Simulation summary

rVV10 run on TiSnPtSe6 [P312], at 1.5 GPa finished: wavenumber of the lowest-lying optical phonon at the Brillouin zone centre (negative if imaginary) = -54.87 cm⁻¹
PBEsol run on MgCdS2 [R3m] finished: wavenumber of the lowest-lying optical phonon at the Brillouin zone centre (negative if imaginary) = 58.01 cm⁻¹, lattice thermal conductivity at 300 K, averaged over x, y and z = 11.85 W/m·K, 300 K lattice thermal conductivity (LTC) transverse to the c axis = 13.41 W/m·K, c-axis lattice thermal conductivity at 300 K = 8.736 W/m·K, κl,avg (300 K, no isotope scattering) = 12.27 W/m·K
HSE06 run on K3RbAg2Bi2 [Pm] finished: wavenumber of the lowest-lying optical phonon at the Brillouin zone centre (negative if imaginary) = 43.29 cm⁻¹
MACE-MPA-0 (machine-learned potential) run on Ta3PdSi3 [C2/m] finished: wavenumber of the lowest-lying optical phonon at the Brillouin zone centre (negative if imaginary) = 64.93 cm⁻¹
HSE06 run on distorted-rutile NbO2 [I41/a] finished: wavenumber of the lowest-lying optical phonon at the Brillouin zone centre (negative if imaginary) = 75.56 cm⁻¹
PBEsol run on AlScO3 [P21/m] finished: wavenumber of the lowest-lying optical phonon at the Brillouin zone centre (negative if imaginary) = 181.0 cm⁻¹, average ε∞ = 4.086, lattice thermal conductivity at 300 K, averaged over x, y and z = 7.727 W/m·K, κl,avg (300 K, no isotope scattering) = 7.729 W/m·K, directionally averaged long-wavelength refractive index = 2.021
r²SCAN run on Ag3Sb [Pmmn], +2.25% biaxial strain in the (010) plane finished: wavenumber of the lowest-lying optical phonon at the Brillouin zone centre (negative if imaginary) = 41.30 cm⁻¹
EAM (force field) run on Ta4NiCo [I422] finished: wavenumber of the lowest-lying optical phonon at the Brillouin zone centre (negative if imaginary) = 71.63 cm⁻¹